DFT results

Cr3Al4 (space group I4/mmm); r2SCAN meta-GGA; mean atomic volume: 13.8 Å3/atom
trigonal Zr2Ni6Al (space group P-3m1, #164); r2SCAN meta-GGA; avg. Bader vol. (Zr): 13.4 Å^3; avg. Bader vol. (Ni): 14.4 Å^3; avg. Bader vol. (Al): 6.3 Å^3
tetragonal PdNi2Al (space group P4/mmm, #123), at a pressure of 2.5 GPa; PET-OMat-S (machine-learned potential) (remark: without LO-TO splitting); highest phonon wavenumber at q = 0 (without LO–TO splitting): 312 1/cm
(110)-oriented cubic PtAlSi surface (space group F-43m, #216), outermost layer a half-occupied layer of PtAlSi, subsurface PtAlSi; r2SCAN meta-GGA; azimuthally averaged tensile surface stress: 0.4 N/m
tetragonal IrAl5 (space group I4/mcm, #140); r2SCAN meta-GGA; B0: 119 GPa
cubic Si(110)/α-BiNbO4(010) heterojunction; r²SCAN+rVV10 with HSE06 band edges; valence band lineup (Si measured from BiNbO4): 2.51 eV
tetragonal La2Ir3PtGe4 (space group P-4m2, #115); r2SCAN meta-GGA; C_abs/V of a small sphere in water (400–700 nm): 19 μm²/μm³; C_abs/V of a small sphere in water (700–1350 nm): 5.4 μm²/μm³
(110)-oriented tetragonal Y5PtTe4 surface (space group I4/mmm, #139), 6.0 Å slab; BEEF-vdW (remark: doubtful: it includes the strain energy of another functional's geometry); surface energy: 0.46 J/m2
monoclinic Zn2Ni3O8 (space group C2/m, #12), temp. 300 K; r²SCAN+U; median mean free path Λ of thermal energy carriers: 95 nm; median group velocity of heat-carrying phonons: 3.9 km s⁻¹; τ_median of heat-conducting phonons: 22 ps
monoclinic LuNbO4 (space group P2/c, #13), oxygen vacancy, 4g site at (0.26, 0.44, 0.98), under growth conditions most favorable to the defect; r²SCAN with HSE06 band edges (remark: further charges may be stable); defect formation energy of the +2 charge state for EF at the valence band edge: -5.64 eV; defect formation energy of the +1 charge state for EF at the valence band edge: -2.07 eV; defect formation energy of the 0 charge state for EF at the valence band edge: 1.58 eV
hexagonal La7Rh3 (space group P63mc, #186); r2SCAN meta-GGA; mean onsite force constant of the lanthanum atoms: 54 N/m; mean onsite force constant of the rhodium atoms: 35 N/m
CeNiB4 (space group I4/mmm); r2SCAN meta-GGA; nearest-neighbour spacing d(B–B): 1.70 Å; distance between the nearest nickel and boron atoms: 2.10 Å; distance between the nearest cerium and boron atoms: 2.81 Å